First-principles data

compound  space group  system  method  result
SrGaSiH  P3m1  +2.4% equibiaxial strain in (0001)  PBEsol  c33 58.76 GPa; c44 42.98 GPa; strain energy E_s 10.41 meV/atom; average in-plane stress (tensile positive) 3.785 GPa; Poisson's ratio (Hill) 0.154; polycrystalline longitudinal sound velocity 4.968 km/s
TaMoW2  P4/mmm  -  r2SCAN  c33 483.9 GPa; c44 110.1 GPa; ħω_p (directional average) 6.802 eV; ω_p (basal plane) 6.745 eV; free-carrier plasma energy in the c direction 6.915 eV; directionally averaged resistivity–mean free path product 10.53 10⁻¹⁶ Ω m²
HfTi2C3  I4/mmm  -  PBEsol  c33 551.0 GPa; c44 165.3 GPa; Poisson's ratio (Hill) 0.210; polycrystalline longitudinal sound velocity 7.932 km/s; speed of sound (shear waves, polycrystal) 4.804 km/s; Debye temperature from elastic constants 715.9 K
VNbC  I-4m2  -  PBEsol  c33 262.0 GPa; c44 85.01 GPa; ħω_p (directional average) 3.358 eV; ω_p (basal plane) 3.652 eV; free-carrier plasma energy in the c direction 2.674 eV; directionally averaged resistivity–mean free path product 10.76 10⁻¹⁶ Ω m²
PtAl4  I4/mmm  -  r2SCAN  c33 224.1 GPa; c44 57.25 GPa; ħω_p (directional average) 7.396 eV; ω_p (basal plane) 8.113 eV; directionally averaged resistivity–mean free path product 9.908 10⁻¹⁶ Ω m²; basal-plane ρλ 8.247 10⁻¹⁶ Ω m²
In2AlAs3  I-4m2  -  PBE+D3(BJ)  c33 83.76 GPa; c44 39.15 GPa; Poisson's ratio (Hill) 0.284; H_V (empirical estimate) 4.491 GPa; polycrystalline longitudinal sound velocity 4.447 km/s; speed of sound (shear waves, polycrystal) 2.441 km/s
ZnAl2Se4  I-4  on the lattice of CdAl2Se4  PBEsol  c33 48.21 GPa; c44 31.29 GPa; Poisson's ratio (Hill) 0.205; polycrystalline longitudinal sound velocity 3.843 km/s; speed of sound (shear waves, polycrystal) 2.340 km/s; Debye temperature from elastic constants 262.2 K